First-principles data

r2SCAN gives Cu3Ag (space group No. 12) a ΔE_hull of 92 meV/atom, an E_coh of 3.55 eV atom⁻¹, a density of states at the Fermi level of 0.28 per eV per atom, a bare electronic specific heat coefficient γ of 2.60 mJ/(mol K²) and a mass per unit volume of 9.57 g cm⁻³.